Computed values

With HSE06+SOC, we obtain for the junction between GaN and AlₓGa₁₋ₓN (x = 0.4375), coherently strained to (0001)-oriented GaN a CBO (second layer − the first layer) of 0.490 eV, a theoretical band gap E_g of the first layer of 3.223 eV and a theoretical band gap E_g of the second layer of 4.003 eV.
Calculations on hole carriers in triclinic C₁₀H₁₄B₂CdCl₄N₂O₄ (space group P1̄, triclinic) with r2SCAN+SOC yield a thermopower at 300 K for a doping level of 1e+18 cm⁻³ of 708 uV/K, a thermopower at 300 K for a doping level of 1e+19 cm⁻³ of 510 uV/K, a thermopower at 300 K for a doping level of 1e+20 cm⁻³ of 311 uV/K and a thermopower at 300 K for a doping level of 1e+21 cm⁻³ of 114 uV/K.